Computed values

[GFN1-xTB (tight binding)] Si4GeSn3 in Pmm2: unit-cell volume = 205.2 Å³, number of atoms in the cell = 8
[HSE06 hybrid DFT] MgPd6Al in P4/mmm: cell volume (Z = 1) = 119.3 Å³
[PET-OMat-S (machine-learned potential)] MgPd2Zn3 in P6/mmm: volume of the conventional unit cell (6 atoms) = 99.58 Å³
[r2SCAN meta-GGA] Cs2Te in P42/mnm: unit cell volume = 440.5 Å³, number of formula units Z = 2
[r2SCAN meta-GGA] Ag2GeS3 in Cmc21: unit cell volume (Z = 4) = 536.6 Å³
[PET-MAD-S 1.6 (machine-learned potential)] V4ZnC2As in P-6m2: unit-cell volume (8 atoms) = 94.08 Å³, volume per atom = 11.76 Å³
[DFT-LDA] BaGeTe2 in R-3m: volume of the conventional unit cell (hexagonal axes, 12 atoms) = 390.4 Å³, volume per atom = 32.54 Å³
[DFT (PBE)] CSiO4 in P21: unit-cell volume = 124.2 Å³, number of formula units Z = 2